When Ir7Co4Fe (space group P2/m) is calculated with HSEsol (remark: another spin order may be lower), the net moment per formula unit is 13.24 μB. When Y4AsP2 (space group I4/mmm) is calculated with r2SCAN, the net moment per formula unit is 0.00 μB. We ran AM05+U on PtGdInGe2 (space group I-4m2) (remark: another spin order may be lower) and found that its net moment per formula unit is 7.15 μB. We ran r²SCAN+rVV10 on Ra3Y4O9 (space group R32) and found that its net moment per formula unit is 0.00 μB. We ran r2SCAN on YTiN (space group Cmm2) and found that its net moment per formula unit is 0.07 μB. We ran r2SCAN on Al4BeP4Se (space group Pmn2_1) and found that its net moment per formula unit is 0.00 μB. When Cu2ThTi2O7 (space group Pnnm) is calculated with HSE06, the net moment per formula unit is 0.00 μB. When Ru4LaGdSi4 (space group Cmmm) is calculated with PBEsol (remark: another spin order may be lower), the net moment per formula unit is 7.08 μB. We ran HISS on InFeAg2O4 (space group C2/m) and found that its net moment per formula unit is 0.00 μB. We ran rev-vdW-DF2 on MoS5 (space group Cmcm) and found that its net moment per formula unit is 0.00 μB. We ran r²SCAN+rVV10 on YSm2LiTe5 (space group Cmc2_1) (remark: 4f moments left out) and found that its net moment per formula unit is 0.00 μB. We ran r2SCAN on GaZnON (space group Pmn2_1) and found that its net moment per formula unit is 0.00 μB. We ran TM on TiAlIr2Co8 (space group P-4m2) (remark: another spin order may be lower) and found that its net moment per formula unit is 13.26 μB. When Cr2Ba2O5 (space group Pbam) is calculated with r2SCAN, the net moment per formula unit is 0.00 μB. When dicesium trisulfide (space group Cmc2_1) is calculated with r2SCAN, the net moment per formula unit is 0.00 μB. We ran rev-vdW-DF2 on FeMnP2S6 (space group C2) (remark: another spin order may be lower) and found that its net moment per formula unit is 7.81 μB. We ran r2SCAN on ScTi2Mo2Ru2 (space group R-3m) and found that its net moment per formula unit is 0.00 μB. We ran r²SCAN+U on AuCuTl2O2 (space group F222) and found that its net moment per formula unit is 0.00 μB. We ran LDA on MnFe3 (space group P4/mmm) (remark: other calculations of this phase find no net moment) and found that its net moment per formula unit is 6.88 μB. We ran PBEsol on Zr3Ca2Ge4 (space group P4_12_12) and found that its net moment per formula unit is 0.00 μB. We ran r²SCAN+rVV10 on RbOsCl2F6 (space group Pmmn) and found that its net moment per formula unit is 0.00 μB. We ran r2SCAN on NbRhO4 (space group I4_1md) and found that its net moment per formula unit is 0.00 μB. We ran PBEsol on Ni6PtFe (space group Cmcm) (remark: another spin order may be lower) and found that its net moment per formula unit is 6.82 μB. When Nb2MoAu2 (space group I4/mmm) is calculated with r2SCAN, the net moment per formula unit is 0.00 μB.